Computed values

Task: estimate the vdW-DF3-opt2 result for Cs3AuC4N4 (R3c).
Answer: unit cell volume (hexagonal axes) 1746 Å³ and number of atoms in the cell 72